Computed values

r2SCAN+rVV10 run on TiVSnC (P-3m1) finished: magnetic moment = 0.00 μB/formula unit
r²SCAN run on Sc₆Ni₂In (Immm, #71) finished: magnetic moment = 0.00 μB/formula unit
r²SCAN run on KZnBiSb (I4/mmm) finished: magnetic moment = 0.00 μB/formula unit
r2SCAN+U run on Sr₂FeTiO₆ (P4/mmm, #123) (remark: the magnetic order is undecided) finished: magnetic moment = 4.0 μB/formula unit